Computed values

r2SCAN+rVV10 predicts that Ca2Ge (No. 62) has a magnetic moment of 0.00 μB per formula unit.
r2SCAN meta-GGA predicts that AgBI4 (P-42c) has a magnetic moment of 0.00 μB per formula unit.
DFT (PBEsol) gives Sc2NbMo2C4H (R-3m) (remark: the magnetic order is undecided) a magnetic moment of 0.36 μB per formula unit.
r2SCAN meta-GGA predicts that La3RhSn (No. 62) has a magnetic moment of 0.27 μB per formula unit.
r2SCAN+rVV10 predicts that KAuS (No. 62) has a magnetic moment of 0.00 μB per formula unit.
r2SCAN meta-GGA predicts that Li2MnH4 (No. 227) has a magnetic moment of 0.00 μB per formula unit.
r2SCAN+rVV10 gives Ba2Ir (No. 164) (remark: the magnetic order is undecided) a magnetic moment of 0.11 μB per formula unit.
HSE06 hybrid DFT gives CoPt3Ni3 (Imm2) (remark: another spin order may be lower) a magnetic moment of 5.93 μB per formula unit.